Computed values

r²SCAN run on BaCuBS3 (C2/m) finished: conduction-band effective mass = 0.62 m₀